First-principles data

Task: estimate the r2SCAN result for intermetallic Ti5Fe4Al [#123].
Answer: N_3d(EF) of Ti in states/(eV·Ti atom) 0.43, N_3d(EF) of Fe in states/(eV·Fe atom) 0.65 and N_3p(EF) of Al in states/(eV·Al atom) 0.15

Q: What does r2SCAN give for Pd3Cu2Au4 [C2/m]?
A: The N_4d(EF) of Pd in states/(eV·Pd atom) is 0.29, the N_3d(EF) of Cu in states/(eV·Cu atom) is 0.10 and the N_5d(EF) of Au in states/(eV·Au atom) is 0.078.